Calculated properties

[DFT (r2SCAN)] KCuSe (P63/mmc), at 300 K: frequency below which heat is carried in 100 nm grains (50%) = 63 cm-1, frequency below which heat is carried in 100 nm grains (90%) = 114 cm-1
[r²SCAN+U] orthorhombic BaSm₂NiO₅ (#71), 300 K: frequency below which heat is carried in 100 nm grains (50%) = 77 cm-1, frequency below which heat is carried in 100 nm grains (90%) = 295 cm-1
[r²SCAN+U] monoclinic Y₂FeAlO₆ (#14), 300 K: frequency below which heat is carried in 100 nm grains (50%) = 93 cm-1, frequency below which heat is carried in 100 nm grains (90%) = 287 cm-1
[r²SCAN+rVV10] rhombohedral LaMg₃Sb₃ (#148), 600 K: frequency below which heat is carried in 100 nm grains (50%) = 41 cm-1, frequency below which heat is carried in 100 nm grains (90%) = 96 cm-1
[r²SCAN+rVV10] rhombohedral Tb₇CoI₁₂ (#148), 600 K: frequency below which heat is carried in 100 nm grains (50%) = 21 cm-1, frequency below which heat is carried in 100 nm grains (90%) = 71 cm-1
[DFT (r2SCAN)] rhombohedral Ba₇Pd(BO₃)₆ (#148), 300 K: frequency below which heat is carried in 100 nm grains (50%) = 41 cm-1, frequency below which heat is carried in 100 nm grains (90%) = 122 cm-1
[DFT (r2SCAN)] Tb2GeB2O8 (Pbcn), at 300 K: frequency below which heat is carried in 100 nm grains (50%) = 77 cm-1, frequency below which heat is carried in 100 nm grains (90%) = 330 cm-1
[r²SCAN+rVV10] monoclinic vanadia (#12), 600 K: frequency below which heat is carried in 100 nm grains (50%) = 107 cm-1, frequency below which heat is carried in 100 nm grains (90%) = 668 cm-1